crystal & symmetry & method & result \\
\hline
Ruddlesden-Popper Sr$_{2}$SnO$_{4}$ & I4/mmm, tetragonal & PET-MAD-S 1.6 (machine-learned potential) & unit-cell volume 208.1 Å³; number of atoms in the cell 14 \\
CdHg$_{2}$Zn$_{3}$Se$_{6}$ & Cm, monoclinic & DFT (PBE) & conventional cell volume (Z = 2) 643.5 Å³ \\
ZnBe$_{4}$Te$_{5}$ & I-4, tetragonal & r2SCAN+rVV10 & volume of the conventional unit cell 468.8 Å³; number of formula units Z 2 \\
HfTiAsSb & P63mc & revTPSS & unit cell volume (8 atoms) 163.5 Å³ \\
PtWSe$_{4}$ & P2/m, monoclinic & rev-vdW-DF2 & cell volume 129.3 Å³; number of formula units Z 1 \\
Sr$_{6}$Mn$_{2}$TiGe$_{3}$O$_{18}$ & P-3m1, trigonal & r2SCAN meta-GGA & unit cell volume (Z = 1) 333.6 Å³ \\
MgAl7O & P4/nmm & r2SCAN meta-GGA & volume of the unit cell 274.1 Å³; number of atoms in the cell 18; volume per atom 15.23 Å³ \\
NaSbS & P2$_{1}$/m, monoclinic & DFT-LDA & unit cell volume (Z = 2) 162.4 Å³ \\
BaAu2SnTe4 & I222 & DFT (PBEsol) & unit cell volume (16 atoms) 524.7 Å³; volume per atom 32.80 Å³ \\
MoPtAl & Cmmm & r2SCAN meta-GGA & unit-cell volume (Z = 4) 182.3 Å³ \\
KAg$_{2}$YCl$_{6}$ & R-3, rhombohedral & DFT (PBEsol) & unit-cell volume (hexagonal axes, Z = 3) 867.9 Å³ \\
Rb2MnTeO6 & P-31c & r2SCAN+U & cell volume (20 atoms) 307.4 Å³ \\
R-Nb2O5 & C2/m & DFT (PBEsol) & unit cell volume 194.6 Å³; number of formula units Z 2 \\
SnGe6As & P-3m1 & r2SCAN meta-GGA & conventional cell volume (Z = 2) 386.2 Å³ \\
Cu$_{3}$S$_{4}$ & P-3m1, trigonal & r2SCAN meta-GGA & volume of the unit cell (7 atoms) 119.3 Å³ \\
IrNi$_{3}$Au$_{6}$Al$_{2}$ & P3m1, trigonal & r2SCAN meta-GGA & unit cell volume 190.4 Å³; number of formula units Z 1; volume per atom 15.87 Å³ \\
hcp Rh & P6$_{3}$/mmc, hexagonal & AM05 & volume of the unit cell (2 atoms) 26.94 Å³ \\
Cs$_{2}$SnCl$_{4}$I$_{2}$ & I4/mmm, tetragonal & PBEsol+D3(BJ)-ATM & conventional cell volume 583.6 Å³; number of atoms in the cell 18 \\
GeSi$_{8}$C & R3m, rhombohedral & DFT-LDA & unit cell volume (hexagonal axes, 30 atoms) 534.1 Å³; volume per atom 17.80 Å³ \\
OsBe & Pm-3m & r2SCAN meta-GGA & volume of the unit cell (2 atoms) 21.64 Å³; volume per atom 10.82 Å³ \\
Sr$_{2}$Cu$_{5}$Al$_{5}$ & Pmmm, orthorhombic & r2SCAN meta-GGA & cell volume V 210.1 Å³; number of formula units Z 1 \\
LuLaO$_{2}$ & R-3m, rhombohedral & r2SCAN+rVV10 & volume of the unit cell (hexagonal axes) 178.2 Å³; number of formula units Z 3 \\
FePd2Be3 & P4/mmm & DFT (PBEsol) & volume of the conventional unit cell (Z = 1) 61.20 Å³ \\
C14 HfMn2 & P63/mmc & RPBE & unit cell volume (12 atoms) 177.1 Å³; volume per atom 14.76 Å³ \\
MnI$_{2}$ & P-3m1, trigonal & r2SCAN+U & cell volume (3 atoms) 108.2 Å³ \\
c-BN & - & rev-vdW-DF2 & conventional cell volume (Z = 4) 47.38 Å³ \\
Ga$_{4}$BNP$_{4}$ & Cm, monoclinic & DFT (PBEsol) & unit cell volume 325.6 Å³; number of atoms in the cell 20 \\
Ta$_{4}$RhFe$_{3}$ & P4/mmm, tetragonal & r2SCAN meta-GGA & volume of the conventional unit cell (Z = 1) 118.9 Å³ \\
P$_{2}$S$_{3}$ & P2$_{1}$/c, monoclinic & DFT-LDA & unit cell volume (Z = 4) 400.3 Å³ \\
LuB$_{3}$ & Cmmm, orthorhombic & r2SCAN meta-GGA & unit cell volume (Z = 8) 317.1 Å³; volume per atom 9.910 Å³ \\
Pb$_{4}$MgSe$_{4}$S & I4, tetragonal & r2SCAN meta-GGA & unit-cell volume (Z = 2) 550.4 Å³ \\
BaCaLa$_{2}$Ir & P4/mmm, tetragonal & optB88-vdW & unit cell volume (Z = 1) 186.1 Å³ \\